Calculated properties

| formula | symmetry | case | method | result |
|---|---|---|---|---|
| ordered NbGa₀.₅Al₁.₅ | R3̄m | - | hybrid DFT (HSE06) | volume 15.5 Å³/atom |
| Pt₄Pd₅Zn₄ (110) surface | I4/m | 20.5 Å thick layer | PET-OMat-S (machine-learned potential) | surface energy 1.56 J/m2 |
| PdPt | I41/amd | - | DFT (r2SCAN) | magnetisation 0.36 T; spin polarisation at Fermi level -40 % |
| Hf₄Ni₃Ir | Pm | - | DFT (r2SCAN) | absorption of a small sphere in water (400 to 700 nm) 14 μm²/μm³; absorption of a small sphere in water (700 to 1350 nm) 5.3 μm²/μm³ |